tetragonal ZnAs2 (#96) by DFT (r2SCAN) -> mean Bader basin volume (Zn) 16.9 Å³, mean Bader basin volume (As) 26.5 Å³